Calculated properties

Na2Sr2(SO4)3 [I213], (310) surface; DFT-r2SCAN (remark: perhaps lowered by a distortion); specific surface energy: 0.56 J/m²
TiMnGe(10-11) surface [P-62m, No. 189]; DFT-r2SCAN; specific surface energy: 1.91 J/m²
Y2PtS [Cmcm], (010) surface, ending in S over Y; DFT-r2SCAN; specific surface energy: 0.63 J/m²
Y2FeC2(001) surface [C2/m, No. 12], 16.9 Å thick film; MACE-MPA-0 (machine-learned potential); specific surface energy: 1.76 J/m²
GdYGaHf3N3 [C2/m], (101) surface; DFT-r2SCAN; specific surface energy: 2.01 J/m²
RhBi2(001) surface [P21/c, No. 14], 6.2 Å thick film; mBEEF (remark: doubtful: it includes the strain energy of another functional's geometry); specific surface energy: 0.34 J/m²
Ag2GaBO4 [I-4], (110) surface; DFT-r2SCAN; specific surface energy: 0.96 J/m²
BeB6C [C2/m], (40-1) surface; DFT-r2SCAN; specific surface energy: 3.02 J/m²
Mg2Sc3CrS8(11-23) surface [R-3m, No. 166]; DFT-r2SCAN; specific surface energy: 0.82 J/m²
KSr2Si4O10F(100) surface [P21/c, No. 14]; DFT-r2SCAN; specific surface energy: 0.76 J/m²
BiSc2IrO8(100) surface [Cmmm, No. 65], O-terminated, with O beneath; DFT-r2SCAN; specific surface energy: 1.32 J/m²
Eu3InN(211) surface [Pm-3m, No. 221]; DFT-r2SCAN; specific surface energy: 0.82 J/m²
Sr2CrO5 [C2/m], (001) surface, no spin; r²SCAN+U; specific surface energy: 0.22 J/m²
SbAs3(40-1) surface [Cm, No. 8]; r²SCAN+rVV10 (remark: may be polar); specific surface energy: 0.53 J/m²
SrRuSi2(111) surface [Cmcm, No. 63]; DFT-r2SCAN (remark: perhaps lowered by a distortion); specific surface energy: 1.04 J/m²
BaSr2Ga2Si2(100) surface [Immm, No. 71], 10.4 Å thick film; DFT-r2SCAN; specific surface energy: 0.88 J/m²
CuHg2AlTe4(001) surface [I-42m, No. 121], another termination; DFT-r2SCAN; specific surface energy: 0.83 J/m²
ZnInGaTe4(100) surface [I-4, No. 82]; DFT-r2SCAN; specific surface energy: 0.37 J/m²
ordered Ga0.25Al0.75N(010) surface [Pmn21, No. 31], GaAlN2-terminated, with Al2N2 beneath; DFT-r2SCAN; specific surface energy: 2.18 J/m²
Ra5Nb4O15(10-10) surface [P-3m1, No. 164]; r²SCAN+rVV10; specific surface energy: 1.04 J/m²
Heusler Fe2TiSn [Fm-3m], (221) surface; r²SCAN+rVV10; specific surface energy: 2.20 J/m²
Nb2Sb24O41 [P222], (101) surface; DFT-r2SCAN; specific surface energy: 0.16 J/m²
zinc metasilicate (ZnSiO3) [Pnma, No. 62], (001) face, 9.6 Å thick film; rigid-ion Morse (force field); specific surface energy: 1.80 J/m²
V4CrMn(110) surface [P4/mmm, No. 123], 6.1 Å thick film; DFT-HSE06 (remark: doubtful: it includes the strain energy of another functional's geometry); specific surface energy: 3.41 J/m²
MgCu2-type ZrFe2(211) surface; DFT-r2SCAN; specific surface energy: 2.45 J/m²
Rb4SnO4(110) surface [P212121, No. 19]; DFT-r2SCAN; specific surface energy: 0.26 J/m²
LiZn2InTe4(001) surface [I-42m, No. 121]; DFT-r2SCAN; specific surface energy: 0.39 J/m²
AcCo2Si2 [P4/nmm], (103) surface; DFT-r2SCAN; specific surface energy: 1.19 J/m²
NbCu3Po4(100) surface [P-43m, No. 215]; r²SCAN+rVV10 (remark: may be polar); specific surface energy: 0.61 J/m²
ordered MgS0.5Te0.5(11-20) surface [R3m, No. 160], 6.4 Å thick film; DFT-PBEsol; specific surface energy: 0.42 J/m²
ScNbSi(001) surface [P4/nmm, No. 129], 14.6 Å thick film; DFT-PBEsol; specific surface energy: 1.24 J/m²
Na3Ge5SbO14(10-10) surface [P321, No. 150]; DFT-r2SCAN; specific surface energy: 1.26 J/m²